GeSi13 (Cm, #8), pressure: 0.5 GPa by r2SCAN meta-GGA -> volume per atom 20.2 A^3/atom
2H-BaMnO3 (P63/mmc, #194) by r2SCAN+U -> modulus of rigidity 26.3 GPa, Young's modulus 72.1 GPa, Poisson ratio (ν) 0.37, density ρ 5.83 g/cm3, inverse volume compressibility 91.7 GPa, universal elastic anisotropy index 20 [experiment: BaMnO3 (β, hexagonal, P63/mmc): density 6.07 g/cm³ (pycnometry)]
Sr2MgPuS5 (Cmc21) by r2SCAN meta-GGA -> magnetic moment at the Pu site 4.02 μB
CaAg5F8 (I-4, #82) by r2SCAN meta-GGA -> calculated E_g^dir 0.63 eV
Ba3CuFe2O9 (P-3m1) by HSE06 hybrid DFT -> maximum absolute local magnetic moment on Fe (atomic-sphere integration) 3.44 μB, maximum absolute local magnetic moment on Cu (atomic-sphere integration) 0.79 μB, maximum absolute local magnetic moment on O (atomic-sphere integration) 0.17 μB
YGa3S6 (R-3, #148) by r2SCAN meta-GGA -> heat of formation -1.07 eV atom⁻¹
Sc3N2 (P-3m1, #164), +0.5% (0001) biaxial strain by DFT (PBEsol) -> volume per atom 13.9 A^3/atom
tetragonal zircon BiVO4 (I41/amd, #141) by r2SCANh -> calculated band-gap energy 3.60 eV
BaMgSe2 (R3m, #160) by r2SCAN meta-GGA -> volume per atom 27.5 A^3/atom
KTlSiSeS2 (C2/m, #12) by r2SCAN+rVV10 -> 4p-projected electron count per Se site in the occupied bands 4.6, Se 4p-band center vs. VBM (occupied states) -1.82 eV, 3p-projected electron count per S site in the occupied bands 4.7, S 3p-band center vs. VBM (occupied states) -2.64 eV
La3Ir7Cu2 (R-3m, #166) by r2SCAN meta-GGA -> hyperbolic bandwidth 0.00 eV, average imaginary part of the interband relative permittivity (800–2500 nm) 59
US2O9 (P-1) by r2SCAN meta-GGA -> ω_LO,max 1407 1/cm
Zn2SiSe4(101) slab (I-42m, #121) by r2SCAN+rVV10 -> surface ionization potential 6.03 eV
KCuPu2Cl8 (P-1) by r2SCAN+rVV10 -> energy above the ground-state hull 66 meV per atom, atomisation energy per atom 4.03 eV atom⁻¹, density ρ 4.49 g/cm3, heat of formation with spin-orbit effects included -2.093 eV atom⁻¹
Ca2Cu4Te3Se (Cm, #8), pressure: 1.5 GPa by HSE06 hybrid DFT (remark: doubtful: two programs disagree under PBEsol) -> cell parameter a 16.00 Å, maximum first-shell Cu–neighbour separation r_max 2.901 Å
Dy2Ni2Cd3(061) slab (Cmmm, #65), non-spin-polarized by r2SCAN meta-GGA -> surface energy σ 1.06 J/m²
VWMo (I4mm, #107) by PBEsol+SOC -> unscreened plasma frequency 6.8 eV, root-mean-square Fermi velocity 0.79 ×10⁶ m/s, electronic density of states N(E_F) for both spin directions 0.41 per eV per atom, total e–ph coupling constant 0.18, transport e-ph coupling strength (λ_tr) 0.18, phonon energy at which the cumulative transport electron-phonon coupling reaches half its total 27 meV
normal spinel Mg2TiO4 (Fd-3m), (111) surface, ending in half a plane of Mg over 4 O, from the bulk band edges by r2SCAN meta-GGA -> CBM depth below vacuum 0.17 eV
VReFe4 (F-43m), +2% biaxial strain in the (001) plane by vdW-DF2 -> magnetic moment 0.86 μB/atom
Y3Au2(110) slab (P4/mbm, #127), Y-terminated, with Au beneath by r2SCAN meta-GGA -> E_vac − E_F 3.36 eV
AcBN2 (P-1, #2) by r2SCAN meta-GGA -> B–N nearest-neighbor distance 1.44 Å, Ac–N nearest-neighbor distance 2.52 Å
Sr5Pu3O12 (P-62m, #189) by r2SCAN meta-GGA -> calculated E_gap with SO coupling 0.00 eV
MgHf2Zr6 (P-6m2, #187) by r2SCAN meta-GGA -> partial DOS of Hf 5d states at E_F per eV and Hf atom 0.67, partial DOS of Zr 4d states at E_F per eV and Zr atom 1.03
KCu3O2(AsO4)2 (C2/m, #12) by r2SCAN meta-GGA -> energy above the ground-state hull 104 meV per atom, atomisation energy per atom 3.93 eV atom⁻¹, density ρ 4.25 g/cm3